Calculated properties

When rhombohedral NiAu$_{2}$In$_{4}$ in #166 is calculated with HSE06, the lowest optical-branch frequency at the BZ center (negative for an imaginary mode) is 55.93 cm^-1.
We ran r2SCAN on CuZn2AlS4 in I-42m and found that its bulk elastic modulus is 83 GPa.